{"formula": "tetragonal PdCu2Al3", "sg": "P4/mmm", "case": "+1.6% equibiaxial strain in (001)", "xc": "r2SCAN", "cell volume per atom [Å³/atom]": 14}
{"formula": "half-Heusler ZrRhBi", "xc": "r2SCAN", "max. EO coefficient rij [pm/V]": 1.62, "(n³r)_max [pm/V]": 117, "max. EO figure of merit n³r/εr (εr parallel to the field) [pm/V]": 4.84, "n": 4.161}
{"formula": "tetragonal Na5Y4Si4O16F", "sg": "I-4", "case": "evaluated at temperature T = 300 K", "xc": "r2SCAN", "ω at 50% κph accumulation (100 nm grains) [1/cm]": 65, "ω at 90% κph accumulation (100 nm grains) [1/cm]": 279}
{"formula": "tetragonal Ba8Ca", "sg": "I4/mmm", "xc": "r2SCAN", "plasma energy [eV]": 1.51, "vF,rms [×10⁵ m/s]": 2.26, "interconnect figure of merit ρλ [×10⁻¹⁶ Ω m²]": 52.7, "plasma frequency along the direction where it is lowest [eV]": 1.46, "highest plasma frequency ωp in any direction [eV]": 1.62, "best-axis ρλ [×10⁻¹⁶ Ω m²]": 42.2}
{"formula": "GaSbSe", "sg": "Pm", "xc": "r2SCAN", "density ρ [g/cm3]": 5.14, "formation energy ΔEcp relative to the most competing phases [meV per atom]": 38, "cohesive energy [eV per atom]": 3.06}
{"formula": "hexagonal Ni12Pt2Si7", "sg": "P-6", "xc": "r2SCAN", "Im ε_inter at ħω = 3 eV": 10, "Im ε_inter at ħω = 5 eV": 8.9}
{"formula": "Cd2SnSiAs4", "sg": "I-42m", "case": "+1.2% uniaxial strain along [100]", "xc": "PBEsol", "remark": "without LO-TO splitting", "highest phonon wavenumber at q = 0 (without LO–TO splitting) [1/cm]": 381}
{"formula": "NaGe", "sg": "P21/c", "xc": "r2SCAN", "calculated Eg [eV]": 1.1}
{"formula": "monoclinic CuHg2AlSe4", "sg": "Cm", "xc": "WC", "cell volume per atom [Å³/atom]": 24}
{"formula": "tetragonal CaRuIrAs2", "sg": "I-4m2", "case": "193Ir Mössbauer spectrum", "xc": "r2SCAN", "isomer shift (IS) at the Ir site relative to Ir metal [mm/s]": -0.76}
{"formula": "monoclinic CsAlSe2", "sg": "C2/c", "xc": "r2SCAN+D3(BJ)-ATM", "calculated Eg [eV]": 3.4}
{"formula": "rhombohedral Nb2V3Cr", "sg": "R-3m", "case": "(01-12)-oriented surface, terminated by half a plane of V over Nb", "xc": "r2SCAN", "γ_surf [J m-2]": 3.1}
{"formula": "orthorhombic InGa6As5Sb2", "sg": "Imm2", "xc": "PBEsol", "lowest zone-centre optic mode frequency (negative when imaginary) [1/cm]": 32.09}
{"formula": "stannite Cu2CdGeSe4", "sg": "I-42m", "case": "(001)-oriented surface, terminated by half a plane of Cu over 2 Se", "xc": "r2SCAN", "out-of-plane displacement of outer copper atoms (positive away from the slab centre) [angstrom]": -1.15}
{"formula": "monoclinic Ca3Ni2Ga3", "sg": "C2/m", "case": "(010)-oriented surface, 4.1 Å thick layer", "xc": "HSE06", "calculated Eg [eV]": 0.0}
{"formula": "SrSnVF6", "sg": "P-31c", "xc": "r2SCAN+U", "remark": "has imaginary modes", "lowest phonon frequency ω_min (imaginary shown as negative) [1/cm]": -102, "phonon cut-off frequency ν_max [1/cm]": 452, "highest zone-centre LO frequency [1/cm]": 452}